Simulation summary

silver cadmium bismuth oxide Ag3Cd2BiO6 (C2/m, #12), S_O center (site 2 of 2), 1/18 substitution by HSE (remark: doubtful: the average over energy may be far from the value at the Fermi level itself, and can even change the other way) → density of states within about 0.4 eV of the Fermi energy 0.023 states/eV per atom
intermetallic Rh6GaSn (Cmmm, #65) by SCAN+rVV10 → density of states within about 0.4 eV of the Fermi energy 0.925 states/eV per atom
intermetallic BaCuSn (P-6m2, #187), Ni_Cu center, 1/8 substitution by HSE → density of states within about 0.4 eV of the Fermi energy 0.604 states/eV per atom
intermetallic MnFe5Ni2 (P42/mmc, #131) by WC → density of states within about 0.4 eV of the Fermi energy 1.153 states/eV per atom, DOS spin polarization near EF -38.33 %, largest atomic spin magnetic moment 2.720 Bohr magnetons
manganese indium carbide Mn3InC (Pm-3m, #221) by HISS → density of states within about 0.4 eV of the Fermi energy 0.129 states/eV per atom, DOS spin polarization near EF 61.97 %, largest atomic spin magnetic moment 4.008 Bohr magnetons
hafnium tantalum zirconium nitride HfTa2Zr3N6 (P-6m2, #187), cell parameters taken from HfTa2Nb3N6 by HSE → density of states within about 0.4 eV of the Fermi energy 0.284 states/eV per atom
intermetallic Mn3Fe9Co2Ni (Cm, #8) by HSE → density of states within about 0.4 eV of the Fermi energy 0.404 states/eV per atom, DOS spin polarization near EF -51.06 %, largest atomic spin magnetic moment 3.433 Bohr magnetons
L12-ordered CrPt3 by HSEsol (remark: doubtful: the cells may be in different spin or electronic states, so their differences needn't come from the stated change) → density of states within about 0.4 eV of the Fermi energy 0.811 states/eV per atom, DOS spin polarization near EF 51.83 %, largest atomic spin magnetic moment 3.372 Bohr magnetons [measured: ordered moment = 2.22 μB (for Cr, 300 K, ordered alloy)]